{"compound": "AgSb2F12", "space_group": "P-1", "method": "BEEF-vdW", "unit-cell volume (Z = 1) [Å³]": 235.7}
{"compound": "PaPd12In3", "space_group": "P4/mmm", "method": "r²SCAN", "unit cell volume [Å³]": 262.6, "number of atoms in the cell": 16}
{"compound": "Ca2ScBiO6", "space_group": "Fm-3m", "method": "SevenNet-0 (machine-learned potential)", "volume of the conventional unit cell (Z = 4) [Å³]": 565.0, "volume per atom [Å³]": 14.13}
{"compound": "Ti2Cu3", "space_group": "C2/m", "method": "r²SCAN", "unit cell volume (10 atoms) [Å³]": 136.4}
{"compound": "Pb5Se5Te", "space_group": "C2/m", "method": "GFN1-xTB (tight binding)", "volume of the conventional unit cell (Z = 2) [Å³]": 607.1, "volume per atom [Å³]": 27.60}
{"compound": "MgTe", "space_group": "R-3m", "method": "r2SCAN+rVV10", "unit cell volume (hexagonal axes, Z = 6) [Å³]": 483.7}
{"compound": "In4Ga4GeSiTe8", "space_group": "P-4", "method": "r2SCAN+rVV10", "conventional cell volume (18 atoms) [Å³]": 565.0, "volume per atom [Å³]": 31.39}
{"compound": "Lu2TaAsO8", "space_group": "Cm", "method": "MACE-MPA-0 (machine-learned potential)", "unit cell volume (24 atoms) [Å³]": 290.9, "volume per atom [Å³]": 12.12}
{"compound": "Li2CuCl3", "space_group": "Imm2", "method": "r²SCAN", "unit cell volume (Z = 2) [Å³]": 239.3, "volume per atom [Å³]": 19.94}
{"compound": "ordered PbZr0.5Ti0.5O3", "space_group": "I4/m", "method": "MACE-MPA-0 (machine-learned potential)", "cell volume V [Å³]": 271.0, "number of atoms in the cell": 20, "volume per atom [Å³]": 13.55}
{"compound": "CsRbNa2Cd2O4", "space_group": "Cm", "method": "r²SCAN", "cell volume [Å³]": 379.9, "number of formula units Z": 2}
{"compound": "Cd3SSe2", "space_group": "P-3m1", "method": "GGA-PBEsol", "unit-cell volume (Z = 1) [Å³]": 128.0}
{"compound": "MgPt3Sn5", "space_group": "C2/c", "method": "r²SCAN", "cell volume (Z = 4) [Å³]": 786.6, "volume per atom [Å³]": 21.85}
{"compound": "ordered SrZrS0.5Se2.5", "space_group": "Amm2", "method": "GGA-PBE", "unit cell volume (20 atoms) [Å³]": 557.6}
{"compound": "La2WN4", "space_group": "Fddd", "method": "r²SCAN", "volume of the conventional unit cell (Z = 8) [Å³]": 955.4}
{"compound": "BaHgAsF", "space_group": "P4/nmm", "method": "HSE", "unit cell volume [Å³]": 187.6, "number of formula units Z": 2}
{"compound": "marcasite-type RuAs2", "method": "GGA-PBEsol", "unit cell volume [Å³]": 99.43, "number of formula units Z": 2}
{"compound": "BaCu2O2", "space_group": "I-42d", "method": "r²SCAN", "cell volume V (Z = 4) [Å³]": 394.0}
{"compound": "CsCl-type ScPt", "method": "vdW-DF2", "cell volume [Å³]": 38.56, "number of atoms in the cell": 2}
{"compound": "pyrite-type PtSb2", "space_group": "Pa-3", "method": "r2SCAN-L", "volume of the unit cell (Z = 4) [Å³]": 280.8, "volume per atom [Å³]": 23.40}
{"compound": "Mo", "method": "GGA-PBEsol", "cell volume (2 atoms) [Å³]": 30.75}
{"compound": "CaCoOS", "space_group": "Cmc21", "method": "r²SCAN", "cell volume (Z = 4) [Å³]": 266.0}
{"compound": "h-BN", "method": "rev-vdW-DF2", "volume of the unit cell (Z = 2) [Å³]": 35.72}
{"compound": "Na2SnMoO6", "space_group": "R-3", "method": "GGA-PBEsol", "volume of the conventional unit cell (hexagonal axes, 30 atoms) [Å³]": 351.7}
{"compound": "ordered Cs0.5K0.5AsO2", "space_group": "C2", "method": "GGA-PBEsol", "unit cell volume [Å³]": 321.1, "number of atoms in the cell": 16}
{"compound": "ordered Ga0.4Al0.6P0.4As0.6", "space_group": "R3m", "method": "PET-MAD-S 1.6 (machine-learned potential)", "volume of the unit cell (hexagonal axes) [Å³]": 655.7, "number of atoms in the cell": 30}
{"compound": "Rb2KTcO4", "space_group": "I-4", "method": "GGA-PBEsol", "unit cell volume [Å³]": 318.2, "number of atoms in the cell": 16, "volume per atom [Å³]": 19.89}
{"compound": "MgTi3Mn2Pd2", "space_group": "P4/mmm", "method": "r2SCAN+rVV10", "unit cell volume (Z = 1) [Å³]": 113.1, "volume per atom [Å³]": 14.14}
{"compound": "MgPdBi2", "space_group": "P-3m1", "method": "r2SCAN+rVV10", "conventional cell volume (4 atoms) [Å³]": 98.16, "volume per atom [Å³]": 24.54}
{"compound": "NaGaBr2Cl2", "space_group": "Fmm2", "method": "r2SCAN+rVV10", "cell volume (24 atoms) [Å³]": 690.2}
{"compound": "La2RhPd", "space_group": "P4/mmm", "method": "r²SCAN", "conventional cell volume [Å³]": 95.05, "number of formula units Z": 1, "volume per atom [Å³]": 23.76}
{"compound": "Ba3MgGeN4", "space_group": "Pnna", "method": "r²SCAN", "unit cell volume (Z = 4) [Å³]": 666.7, "volume per atom [Å³]": 18.52}